{"compound": "Cu2CdIn2Se5", "space_group": "Cm", "system": "p-type transport", "method": "r2SCAN with spin–orbit coupling", "remark": "The undoped crystal's own electrons and holes change the coefficient by 10 μV/K or more up to 10¹⁹ per cm³ at 300 K, up to 10²⁰ at 600 K and up to 10²⁰ at 900 K, and the second set's often at heavier doping and lower temperature too. Those values, of which some even have their sign reversed, hang on the gap, and on giving electrons and holes the same relaxation time. r2SCAN can close a real gap. HSE06 gives these bands a gap of 0.58 eV", "Seebeck coefficient at 600 K and a carrier concentration of 1e+18 cm⁻³ [μV K⁻¹]": -42, "Seebeck coefficient at 600 K and a carrier concentration of 1e+19 cm⁻³ [μV K⁻¹]": 9, "Seebeck coefficient at 600 K and a carrier concentration of 1e+20 cm⁻³ [μV K⁻¹]": 152, "Seebeck coefficient at 600 K and a carrier concentration of 1e+21 cm⁻³ [μV K⁻¹]": 81}
{"compound": "Ba3InRhO6", "space_group": "R-3c", "system": "electrons", "method": "HSE06 with spin–orbit coupling", "Seebeck coefficient at 600 K and a carrier concentration of 1e+18 cm⁻³ [μV K⁻¹]": -486, "Seebeck coefficient at 600 K and a carrier concentration of 1e+19 cm⁻³ [μV K⁻¹]": -292, "Seebeck coefficient at 600 K and a carrier concentration of 1e+20 cm⁻³ [μV K⁻¹]": -125}
{"compound": "NaI", "space_group": "Fm-3m", "system": "holes", "method": "r2SCAN with spin–orbit coupling", "Seebeck coefficient at 600 K and a carrier concentration of 1e+18 cm⁻³ [μV K⁻¹]": 707, "Seebeck coefficient at 600 K and a carrier concentration of 1e+19 cm⁻³ [μV K⁻¹]": 509, "Seebeck coefficient at 600 K and a carrier concentration of 1e+20 cm⁻³ [μV K⁻¹]": 314, "Seebeck coefficient at 600 K and a carrier concentration of 1e+21 cm⁻³ [μV K⁻¹]": 142}
{"compound": "Y4Al4O11", "space_group": "P1", "system": "CB electrons", "method": "HSE06 with spin–orbit coupling", "Seebeck coefficient at 600 K and a carrier concentration of 1e+18 cm⁻³ [μV K⁻¹]": -699, "Seebeck coefficient at 600 K and a carrier concentration of 1e+19 cm⁻³ [μV K⁻¹]": -501, "Seebeck coefficient at 600 K and a carrier concentration of 1e+20 cm⁻³ [μV K⁻¹]": -305, "Seebeck coefficient at 600 K and a carrier concentration of 1e+21 cm⁻³ [μV K⁻¹]": -126}
{"compound": "CaBi3O6", "space_group": "R-3", "system": "CB electrons", "method": "r2SCAN with spin–orbit coupling", "remark": "The undoped crystal's own electrons and holes change the coefficient by 10 μV/K or more up to 10²¹ per cm³ at 300 K, up to 10²¹ at 600 K and up to 10²¹ at 900 K, and the second set's often at heavier doping and lower temperature too. Those values, of which some even have their sign reversed, hang on the overlap, and on giving electrons and holes the same relaxation time. r2SCAN can close a real gap. HSE06 gives these bands no gap", "Seebeck coefficient at 600 K and a carrier concentration of 1e+18 cm⁻³ [μV K⁻¹]": 16, "Seebeck coefficient at 600 K and a carrier concentration of 1e+19 cm⁻³ [μV K⁻¹]": 16, "Seebeck coefficient at 600 K and a carrier concentration of 1e+20 cm⁻³ [μV K⁻¹]": 17, "Seebeck coefficient at 600 K and a carrier concentration of 1e+21 cm⁻³ [μV K⁻¹]": 28}
{"compound": "K2Al2O3F2", "space_group": "C2/m", "system": "electrons", "method": "r2SCAN with spin–orbit coupling", "Seebeck coefficient at 600 K and a carrier concentration of 1e+18 cm⁻³ [μV K⁻¹]": -494, "Seebeck coefficient at 600 K and a carrier concentration of 1e+19 cm⁻³ [μV K⁻¹]": -299, "Seebeck coefficient at 600 K and a carrier concentration of 1e+20 cm⁻³ [μV K⁻¹]": -124}
{"compound": "BPS4", "space_group": "I222", "system": "electrons", "method": "r2SCAN with spin–orbit coupling", "Seebeck coefficient at 600 K and a carrier concentration of 1e+18 cm⁻³ [μV K⁻¹]": -643, "Seebeck coefficient at 600 K and a carrier concentration of 1e+19 cm⁻³ [μV K⁻¹]": -445, "Seebeck coefficient at 600 K and a carrier concentration of 1e+20 cm⁻³ [μV K⁻¹]": -250, "Seebeck coefficient at 600 K and a carrier concentration of 1e+21 cm⁻³ [μV K⁻¹]": -88}
{"compound": "Zn3WN4", "space_group": "I-42m", "system": "holes", "method": "HSE06 with spin–orbit coupling", "Seebeck coefficient at 600 K and a carrier concentration of 1e+18 cm⁻³ [μV K⁻¹]": 764, "Seebeck coefficient at 600 K and a carrier concentration of 1e+19 cm⁻³ [μV K⁻¹]": 565, "Seebeck coefficient at 600 K and a carrier concentration of 1e+20 cm⁻³ [μV K⁻¹]": 368, "Seebeck coefficient at 600 K and a carrier concentration of 1e+21 cm⁻³ [μV K⁻¹]": 178}
{"compound": "AuRhS2", "space_group": "R-3m", "system": "CB electrons", "method": "HSE06 with spin–orbit coupling", "Seebeck coefficient at 600 K and a carrier concentration of 1e+18 cm⁻³ [μV K⁻¹]": -623, "Seebeck coefficient at 600 K and a carrier concentration of 1e+19 cm⁻³ [μV K⁻¹]": -426, "Seebeck coefficient at 600 K and a carrier concentration of 1e+20 cm⁻³ [μV K⁻¹]": -234, "Seebeck coefficient at 600 K and a carrier concentration of 1e+21 cm⁻³ [μV K⁻¹]": -87}
{"compound": "Cs2HgO2", "space_group": "I4/mmm", "system": "p-type transport", "method": "HSE06 with spin–orbit coupling", "Seebeck coefficient at 600 K and a carrier concentration of 1e+18 cm⁻³ [μV K⁻¹]": 782, "Seebeck coefficient at 600 K and a carrier concentration of 1e+19 cm⁻³ [μV K⁻¹]": 584, "Seebeck coefficient at 600 K and a carrier concentration of 1e+20 cm⁻³ [μV K⁻¹]": 387, "Seebeck coefficient at 600 K and a carrier concentration of 1e+21 cm⁻³ [μV K⁻¹]": 196}
{"compound": "UH12C8O6", "space_group": "P-1", "system": "p-type transport", "method": "HSE06 with spin–orbit coupling", "Seebeck coefficient at 600 K and a carrier concentration of 1e+18 cm⁻³ [μV K⁻¹]": 746, "Seebeck coefficient at 600 K and a carrier concentration of 1e+19 cm⁻³ [μV K⁻¹]": 547, "Seebeck coefficient at 600 K and a carrier concentration of 1e+20 cm⁻³ [μV K⁻¹]": 349, "Seebeck coefficient at 600 K and a carrier concentration of 1e+21 cm⁻³ [μV K⁻¹]": 151}
{"compound": "ZnSn2F6", "space_group": "P2_1/c", "system": "CB electrons", "method": "r2SCAN with spin–orbit coupling", "Seebeck coefficient at 600 K and a carrier concentration of 1e+18 cm⁻³ [μV K⁻¹]": -684, "Seebeck coefficient at 600 K and a carrier concentration of 1e+19 cm⁻³ [μV K⁻¹]": -486, "Seebeck coefficient at 600 K and a carrier concentration of 1e+20 cm⁻³ [μV K⁻¹]": -291, "Seebeck coefficient at 600 K and a carrier concentration of 1e+21 cm⁻³ [μV K⁻¹]": -117}
{"compound": "Ba3MgPtO6", "space_group": "R-3c", "system": "CB electrons", "method": "HSE06 with spin–orbit coupling", "remark": "The electrons are so heavy that they may hop rather than move in bands, which the calculation assumes", "Seebeck coefficient at 600 K and a carrier concentration of 1e+18 cm⁻³ [μV K⁻¹]": -839, "Seebeck coefficient at 600 K and a carrier concentration of 1e+19 cm⁻³ [μV K⁻¹]": -640, "Seebeck coefficient at 600 K and a carrier concentration of 1e+20 cm⁻³ [μV K⁻¹]": -442, "Seebeck coefficient at 600 K and a carrier concentration of 1e+21 cm⁻³ [μV K⁻¹]": -244}
{"compound": "Zr2Be17", "space_group": "R-3m", "system": "p-type transport", "method": "r2SCAN with spin–orbit coupling", "remark": "The undoped crystal's own electrons and holes change the coefficient by 10 μV/K or more up to 10²¹ per cm³ at 300 K, up to 10²¹ at 600 K and up to 10²¹ at 900 K, and the second set's often at heavier doping and lower temperature too. Those values hang on the overlap, and on giving electrons and holes the same relaxation time", "Seebeck coefficient at 600 K and a carrier concentration of 1e+18 cm⁻³ [μV K⁻¹]": 4, "Seebeck coefficient at 600 K and a carrier concentration of 1e+19 cm⁻³ [μV K⁻¹]": 4, "Seebeck coefficient at 600 K and a carrier concentration of 1e+20 cm⁻³ [μV K⁻¹]": 4, "Seebeck coefficient at 600 K and a carrier concentration of 1e+21 cm⁻³ [μV K⁻¹]": 6}
{"compound": "Sn2Sb2Te4S", "space_group": "P-3m1", "system": "p-type transport", "method": "HSE06 with spin–orbit coupling", "Seebeck coefficient at 600 K and a carrier concentration of 1e+18 cm⁻³ [μV K⁻¹]": 131, "Seebeck coefficient at 600 K and a carrier concentration of 1e+19 cm⁻³ [μV K⁻¹]": 242, "Seebeck coefficient at 600 K and a carrier concentration of 1e+20 cm⁻³ [μV K⁻¹]": 172}
{"compound": "NaMgF3", "space_group": "Cmcm", "system": "electrons", "method": "HSE06 with spin–orbit coupling", "Seebeck coefficient at 600 K and a carrier concentration of 1e+18 cm⁻³ [μV K⁻¹]": -504, "Seebeck coefficient at 600 K and a carrier concentration of 1e+19 cm⁻³ [μV K⁻¹]": -308, "Seebeck coefficient at 600 K and a carrier concentration of 1e+20 cm⁻³ [μV K⁻¹]": -131}
{"compound": "tantalum dioxide (TaO2)", "space_group": "I4_1/a", "system": "p-type transport", "method": "HSE06 with spin–orbit coupling", "remark": "The holes are so heavy that they may hop rather than move in bands, which the calculation assumes", "Seebeck coefficient at 600 K and a carrier concentration of 1e+18 cm⁻³ [μV K⁻¹]": 781, "Seebeck coefficient at 600 K and a carrier concentration of 1e+19 cm⁻³ [μV K⁻¹]": 583, "Seebeck coefficient at 600 K and a carrier concentration of 1e+20 cm⁻³ [μV K⁻¹]": 386, "Seebeck coefficient at 600 K and a carrier concentration of 1e+21 cm⁻³ [μV K⁻¹]": 204}
{"compound": "alpha-strontium pyrophosphate", "system": "CB electrons", "method": "HSE06 with spin–orbit coupling", "Seebeck coefficient at 600 K and a carrier concentration of 1e+18 cm⁻³ [μV K⁻¹]": -496, "Seebeck coefficient at 600 K and a carrier concentration of 1e+19 cm⁻³ [μV K⁻¹]": -301, "Seebeck coefficient at 600 K and a carrier concentration of 1e+20 cm⁻³ [μV K⁻¹]": -127}
{"compound": "SnO(SO4)", "space_group": "C2/c", "system": "p-type transport", "method": "r2SCAN with spin–orbit coupling", "remark": "The holes are so heavy that they may hop rather than move in bands, which the calculation assumes", "Seebeck coefficient at 600 K and a carrier concentration of 1e+18 cm⁻³ [μV K⁻¹]": 815, "Seebeck coefficient at 600 K and a carrier concentration of 1e+19 cm⁻³ [μV K⁻¹]": 617, "Seebeck coefficient at 600 K and a carrier concentration of 1e+20 cm⁻³ [μV K⁻¹]": 418, "Seebeck coefficient at 600 K and a carrier concentration of 1e+21 cm⁻³ [μV K⁻¹]": 215}
{"compound": "cubic vacancy-ordered double perovskite rubidium hexaiodotellurate", "system": "p-type transport", "method": "r2SCAN with spin–orbit coupling", "remark": "The undoped crystal's own electrons and holes change the coefficient by 10 μV/K or more up to 10¹⁸ per cm³ at 900 K, and the second set's often at heavier doping and lower temperature too. Those values hang on the gap, and on giving electrons and holes the same relaxation time. r2SCAN usually makes a gap too narrow. HSE06 gives these bands a gap of 1.51 eV", "Seebeck coefficient at 600 K and a carrier concentration of 1e+18 cm⁻³ [μV K⁻¹]": 720, "Seebeck coefficient at 600 K and a carrier concentration of 1e+19 cm⁻³ [μV K⁻¹]": 522, "Seebeck coefficient at 600 K and a carrier concentration of 1e+20 cm⁻³ [μV K⁻¹]": 325, "Seebeck coefficient at 600 K and a carrier concentration of 1e+21 cm⁻³ [μV K⁻¹]": 133}
{"compound": "rocksalt rubidium fluoride", "system": "p-type transport", "method": "r2SCAN with spin–orbit coupling", "Seebeck coefficient at 600 K and a carrier concentration of 1e+18 cm⁻³ [μV K⁻¹]": 976, "Seebeck coefficient at 600 K and a carrier concentration of 1e+19 cm⁻³ [μV K⁻¹]": 778, "Seebeck coefficient at 600 K and a carrier concentration of 1e+20 cm⁻³ [μV K⁻¹]": 579, "Seebeck coefficient at 600 K and a carrier concentration of 1e+21 cm⁻³ [μV K⁻¹]": 381}
{"compound": "half-Heusler HfIrSb", "system": "p-type transport", "method": "r2SCAN with spin–orbit coupling", "Seebeck coefficient at 600 K and a carrier concentration of 1e+18 cm⁻³ [μV K⁻¹]": 592, "Seebeck coefficient at 600 K and a carrier concentration of 1e+19 cm⁻³ [μV K⁻¹]": 395, "Seebeck coefficient at 600 K and a carrier concentration of 1e+20 cm⁻³ [μV K⁻¹]": 210, "Seebeck coefficient at 600 K and a carrier concentration of 1e+21 cm⁻³ [μV K⁻¹]": 87}
{"compound": "Sr3Ga3SbSi2O14", "space_group": "P321", "system": "p-type transport", "method": "HSE06 with spin–orbit coupling", "remark": "The holes are so heavy that they may hop rather than move in bands, which the calculation assumes", "Seebeck coefficient at 600 K and a carrier concentration of 1e+18 cm⁻³ [μV K⁻¹]": 840, "Seebeck coefficient at 600 K and a carrier concentration of 1e+19 cm⁻³ [μV K⁻¹]": 641, "Seebeck coefficient at 600 K and a carrier concentration of 1e+20 cm⁻³ [μV K⁻¹]": 443, "Seebeck coefficient at 600 K and a carrier concentration of 1e+21 cm⁻³ [μV K⁻¹]": 244}
{"compound": "RbLaW2O8", "space_group": "C2/m", "system": "holes", "method": "r2SCAN with spin–orbit coupling", "remark": "The holes are so heavy that they may hop rather than move in bands, which the calculation assumes", "Seebeck coefficient at 600 K and a carrier concentration of 1e+18 cm⁻³ [μV K⁻¹]": 758, "Seebeck coefficient at 600 K and a carrier concentration of 1e+19 cm⁻³ [μV K⁻¹]": 560, "Seebeck coefficient at 600 K and a carrier concentration of 1e+20 cm⁻³ [μV K⁻¹]": 361, "Seebeck coefficient at 600 K and a carrier concentration of 1e+21 cm⁻³ [μV K⁻¹]": 162}